When H in W with 25 ppm vacancies at 500 °C and −1 GPa is calculated with PBE with harmonic transition-state theory and trapping (remark: positive pressure is hydrostatic tension), the log10 of the permeability P in mol m^-1 s^-1 Pa^-0.5 is -15.02.